According to r²SCAN+rVV10, SnU2Na2Se6 (space group C2/m) has a minimum uranium–selenium bond distance d_min of 2.84 Å, a minimum tin–selenium bond distance d_min of 2.99 Å and a minimum sodium–selenium bond distance d_min of 3.01 Å.
According to r²SCAN + SOC, valence-band holes in cubic GaLaO3 has a largest ratio of power factor to scattering time at room temperature of 120 ×10¹⁰ W/(m K² s), a largest ratio of power factor to scattering time at 600 K of 180 ×10¹⁰ W/(m K² s) and a largest ratio of power factor to scattering time at 900 K of 200 ×10¹⁰ W/(m K² s).
At the r²SCAN+rVV10 level, C36N2S5 (space group C2) shows an average volume per atom of 10.8 Å³/atom.
At the HSE06 hybrid DFT level, Zr2NpBa3O9 (space group P-3m1) shows a calculated E_gap of 3.36 eV.